## ZrNb3Si2C6 (space group P3m1)
DFT-PBE results
volume of the unit cell (12 atoms): 160.3 Å³

## Sn5GeSi3C (space group Cm)
DFT-r2SCAN results
cell volume (Z = 2): 498.3 Å³

## Pr2Co2Si2I (space group C2/c)
DFT-r2SCAN results
unit cell volume (28 atoms): 634.5 Å³

## LiAg3Lu4Te8 (space group P-3m1)
PET-MAD-S 1.6 (machine-learned potential) results
conventional cell volume: 444.5 Å³
number of atoms in the cell: 16

## Sn5Se6 (space group R-3m)
r²SCAN+rVV10 results
unit cell volume (hexagonal axes): 878.8 Å³
number of atoms in the cell: 33
volume per atom: 26.63 Å³

## BaCa4Te5 (space group C2/m)
DFT-HSE06 results
volume of the unit cell: 693.1 Å³
number of formula units Z: 2
volume per atom: 34.66 Å³

## Y3Pt2Au3 (space group P-62m)
BEEF-vdW results
volume of the conventional unit cell (Z = 1): 176.9 Å³

## Sc3Ga5O12 (space group Cm)
DFT-r2SCAN results
unit cell volume: 458.4 Å³
number of formula units Z: 2
volume per atom: 11.46 Å³

## KYTiO4 (space group Pbcm)
DFT-r2SCAN results
cell volume V (Z = 4): 376.6 Å³

## wurtzite ZnTe (space group P63mc)
PET-MAD-S 1.6 (machine-learned potential) results
cell volume (4 atoms): 114.1 Å³

## Ca2PdGe3 (space group P6/mmm)
DFT-r2SCAN results
cell volume (Z = 2): 262.2 Å³
volume per atom: 21.85 Å³

## ZrSnSe4 (space group P2/m)
PBE+D3(BJ) results
unit-cell volume (6 atoms): 151.0 Å³

## Sr8Ca8Y7Ru8O45(BO3) (space group P1)
DFT-r2SCAN results
volume of the conventional unit cell: 1051 Å³
number of formula units Z: 1

## LaAuO2 (space group R-3m)
BLYP results
cell volume (hexagonal axes): 249.9 Å³
number of atoms in the cell: 12
volume per atom: 20.82 Å³

## Ti2WRe (space group Fm-3m)
DFT-PBEsol results
cell volume V (Z = 4): 240.6 Å³

## tetradymite-type Sb2SeTe2
SevenNet-0+D3(BJ) (machine-learned potential) results
unit cell volume (hexagonal axes, 15 atoms): 447.4 Å³

## molybdenum trioxide (MoO3) (space group P-42_1m)
DFT-r2SCAN results
volume of the unit cell (Z = 4): 226.7 Å³

## PtNiAl2 (space group I4/mmm)
DFT-PBEsol results
unit cell volume (Z = 4): 210.7 Å³

## L12 Ni3Ge (space group Pm-3m)
DFT (LDA) results
unit cell volume (Z = 1): 42.51 Å³

## BaIn2S2Se2 (space group Cccm)
DFT-r2SCAN results
conventional cell volume: 850.3 Å³
number of formula units Z: 4

## V2Ir3Zn (space group P4/mmm)
DFT-PBEsol results
cell volume V: 81.10 Å³
number of formula units Z: 1

## Na2PdZnO4 (space group P2/m)
MACE-MPA-0 (machine-learned potential) results
cell volume: 90.83 Å³
number of atoms in the cell: 8
volume per atom: 11.35 Å³

## CaMg6Gd (space group P-6m2)
DFT-HSE06 results
unit cell volume (Z = 1): 210.7 Å³

## Li4SO (space group P4/mmm)
DFT-r2SCAN results
unit cell volume (6 atoms): 69.10 Å³

## RuBe3 (space group Pmmn)
DFT-r2SCAN results
volume of the conventional unit cell: 73.44 Å³
number of formula units Z: 2
volume per atom: 9.180 Å³

## germanium (Ge) (space group P4_32_12)
vdW-DF-cx results
conventional cell volume (12 atoms): 257.0 Å³

## La4Pb3SiO4 (space group I4mm)
GAM results
unit-cell volume (Z = 2): 591.4 Å³

## La3AuSiS7 (space group P63)
DFT-r2SCAN results
unit cell volume (Z = 2): 555.1 Å³
volume per atom: 23.13 Å³

## LaOs2Al2B (space group P4/mmm)
DFT-PBEsol results
cell volume: 99.24 Å³
number of atoms in the cell: 6

## K2HgI4 (space group P-4m2)
DFT-HSE06 results
cell volume V: 335.1 Å³
number of atoms in the cell: 7

## Hf2ZrTiN4 (space group R-3m)
PET-MAD-S 1.6 (machine-learned potential) results
cell volume (hexagonal axes, 24 atoms): 270.2 Å³
volume per atom: 11.26 Å³

## WLi6 (space group Fm-3m)
OFR2 results
remark: doubtful: a missing or small moment may come from starting with too little spin, or none
conventional cell volume (28 atoms): 511.9 Å³